DFT results

Formula, Space group, Functional, Local magnetic moment on Rh [μ_B]
Sr3RhPd, P21/c, r2SCAN, 0.09